First-principles data

DFT (PBEsol) predicts that Mo2HfN3 in P-3m1 has a unit cell volume (Z = 2) of 124.3 Å³.
DFT (PBEsol) gives GaTa4C4 in I4/m a unit cell volume (18 atoms) of 216.9 Å³.
BLYP gives Pd3Lu in Pm-3m a unit cell volume (4 atoms) of 72.24 Å³ and a volume per atom of 18.06 Å³.
DFT (PBE) gives Fe3Tm2Ge3 in Amm2 a unit cell volume of 535.4 Å³ and a number of atoms in the cell of 32.
r²SCAN+D4 predicts that InNaI4 in P3m1 has a unit cell volume (Z = 1) of 212.6 Å³.
DFT (r2SCAN) gives ZnPbO2 in P3_121 a unit cell volume of 192.5 Å³, a number of formula units Z of 3 and a volume per atom of 16.04 Å³.
DFT (r2SCAN) predicts that ZnMg2AsP in P2/m has a unit cell volume (Z = 2) of 191.8 Å³.
MACE-MPA-0 (machine-learned potential) gives Ti2CoCu in P4/mmm a unit cell volume of 55.45 Å³, a number of formula units Z of 1 and a volume per atom of 13.86 Å³.